When LiCu2PS4 (I-42m) is calculated with r2SCAN, the total spin moment is 0.00 μB/formula unit.
When Ba5ScTi4O15 (Cm) is calculated with r2SCAN, the net magnetic moment is 0.98 μB per formula unit.
When CrPd6Ru2 (Immm) is calculated with PBEsol (remark: doubtful), the magnetic moment is 0.32 μB per formula unit.
When Cu3FeRh4O9 (Cmc21) is calculated with r2SCAN+U, the total spin moment is 0.00 μB per formula unit.
When BaCdGeS4 (I-4) is calculated with r2SCAN, the net magnetic moment is 0.00 μB per formula unit.
We ran SCAN on Re3Mn3In2C2 (P-4m2) (remark: not the ground state) and found that its total magnetization is 9.36 μB per formula unit.
We ran r2SCAN+rVV10 on L12 LuPt3 (Pm-3m) and found that its magnetic moment is 0.00 μB/formula unit.
When Sr2PI (R-3m) is calculated with r2SCAN+rVV10, the total magnetic moment is 0.00 μB/formula unit.